First-principles data

When HfNi4Au (space group F-43m) is calculated with GGA-PBEsol, the bulk elastic modulus is 216 GPa.
When K2SO3 (space group P-3m1, trigonal) is calculated with r2SCAN meta-GGA, the phonon cut-off frequency ν_max is 1024 cm^-1, the highest zone-centre LO frequency is 1024 cm^-1, the arithmetic mean of the phonon frequencies is 327 cm^-1, the Debye characteristic temperature from the first moment of the phonon spectrum is 628 K, the maximum phonon gap width Δω_max is 314 cm^-1 and the ZPE is 60.9 meV atom⁻¹.
We ran r2SCAN meta-GGA on Ni2Ir (space group Cmcm, orthorhombic) and found that its formation energy per atom is 0.08 eV/atom.
When NbOI3 (space group C2) is calculated with r²SCAN with spin–orbit coupling, the band gap E_g including spin-orbit coupling (r2SCAN) is 0.92 eV.
We ran r²SCAN with spin–orbit coupling on AuInS (space group P21/c, monoclinic) (remark: The undoped crystal's own electrons and holes change the coefficient by 10 μV/K or more up to 10¹⁸ per cm³ at 900 K, and the second set's often at heavier doping and lower temperature too. Those values hang on the gap, and on giving electrons and holes the same relaxation time. r2SCAN usually makes a gap too narrow. HSE06 gives these bands a gap of 1.37 eV) and found that its intrinsic electrical conductivity in the most conductive direction divided by the relaxation time at 600 K is 0.00028 ×10¹⁸ per Ω m s, its intrinsic electrical conductivity in the most conductive direction divided by the relaxation time at 900 K is 0.021 ×10¹⁸ per Ω m s, its second-largest principal value of intrinsic σ/τ at 600 K is 0.00018 ×10¹⁸ per Ω m s, its second-largest principal value of intrinsic σ/τ at 900 K is 0.015 ×10¹⁸ per Ω m s, its electrical conductivity divided by relaxation time (undoped, third-best conducting axis, 600 K) is 0.00017 ×10¹⁸ per Ω m s and its electrical conductivity divided by relaxation time (undoped, third-best conducting axis, 900 K) is 0.012 ×10¹⁸ per Ω m s.
We ran HSE06 with spin–orbit coupling on valence-band holes in YScTeO6 (space group P-31c, trigonal) (remark: The holes are so heavy that they may hop rather than move in bands, which the calculation assumes) and found that its absolute Seebeck coefficient S(T = 900 K) at doping level N = 1e+18 cm⁻³ is 898 μV/K, its absolute Seebeck coefficient S(T = 900 K) at doping level N = 1e+19 cm⁻³ is 700 μV/K, its absolute Seebeck coefficient S(T = 900 K) at doping level N = 1e+20 cm⁻³ is 501 μV/K and its absolute Seebeck coefficient S(T = 900 K) at doping level N = 1e+21 cm⁻³ is 302 μV/K.
We ran r²SCAN+rVV10 on Y3InO (space group P1, triclinic) and found that its worst-axis resistivity scaling figure of merit ρ_0 × λ is 77.0 ×10⁻¹⁶ Ω m² and its degree of transport spin polarisation is 53 %.
When Sc5Zr5Ge6 (space group Amm2, orthorhombic) is calculated with r2SCAN meta-GGA, the shear modulus is 79.4 GPa, the tensile modulus is 192 GPa, the lateral contraction ratio ν is 0.21, the density ρ is 5.88 g/cm³, the bulk modulus is 110 GPa and the A_U is 0.11.
When NaRa2O6Cl (space group Fm-3m, cubic) is calculated with r²SCAN+D3(BJ), the electron effective mass m* is 0.48 m_e.
We ran r²SCAN+rVV10 on AsN2Se2 (space group C2/m) and found that its mean Bader atomic volume of arsenic is 15.4 Å^3, its mean Bader atomic volume of nitrogen is 18.4 Å^3 and its mean Bader atomic volume of selenium is 29.7 Å^3.
When HfTiInN (space group P-3m1) is calculated with r2SCAN meta-GGA, the theoretical bandgap energy is 0.00 eV.
When Sc4Hf3NbN8 (space group R-3m, rhombohedral) is calculated with r2SCAN meta-GGA, the Sc 3d projected DOS at the Fermi level (states/eV per Sc atom) is 0.26, the Hf 5d projected DOS at the Fermi level (states/eV per Hf atom) is 0.30, the Nb 4d projected DOS at the Fermi level (states/eV per Nb atom) is 1.24 and the N 2p projected DOS at the Fermi level (states/eV per N atom) is 0.097.